Computed values

formula, space group, theory, frequency of the strongest IR mode [cm⁻¹], infrared intensity I_IR of the strongest IR-active phonon [km/mol], total IR intensity [km/mol], largest ω_LO among the polar modes [cm⁻¹]
Y4Al4O11 (yttrium aluminum oxide), P1, r2SCAN, 443, 2171, 18206, 747